Compound	Symmetry	Method	Remark	M$_{tot}$ [μB per formula unit]
tetragonal GdTcRhSi₂ (gadolinium technetium rhodium silicide)	I-4m2	DFT (r2SCAN)	-	7.39
Ti$_{2}$Te	P4/nmm, tetragonal	r²SCAN+D4	the magnetic order is undecided	0.00